1. beta-molybdenum digermanide (I4/mmm): HSE06 with spin–orbit coupling undoped Seebeck coefficient with scattering by density of states (300 K) 12 μV/K, undoped Seebeck coefficient with scattering by density of states (600 K) 20 μV/K, undoped Seebeck coefficient with scattering by density of states (900 K) 18 μV/K
2. Cs3PtRbTe (P2_1/m): r²SCAN+rVV10 density 5.23 g/cm³, cohesive energy 2.63 eV/atom
3. melt-quenched amorphous Si0.115C0.808N0.077:H (22 at.% H, ρ = 2.760 g/cm³): r²SCAN+rVV10 (remark: a learned potential made the glass; the glass is under strong stress) harmonic heat capacity (500 K) 1.27 J/(g K), harmonic heat capacity (600 K) 1.44 J/(g K)
4. CsAuThSe3 (Cmcm): r²SCAN+rVV10 mean Bader basin volume (Cs) 36.7 Å³, mean Bader basin volume (Au) 24.5 Å³, mean Bader basin volume (Th) 21.4 Å³, mean Bader basin volume (Se) 33.8 Å³
5. Cd3CaO4 (Cmmm): DFT (r2SCAN) calculated smallest direct gap 0.737 eV
6. BeMnO2 (Pca2_1): r²SCAN+U net magnetic moment 0.0 μB/atom
7. SnMoF5 (C2/c): r²SCAN+U net magnetic moment 0.0 μB/atom
8. Ga5PAs4 (I-4m2), +1.6% biaxial strain in the (001) plane: hybrid DFT (HSE06) calculated band gap 1.3 eV; vs experiment: unstrained GaP0.2As0.8 (alloy, F-43m): band gap = 1.65 eV (300 K, direct, electroreflectance)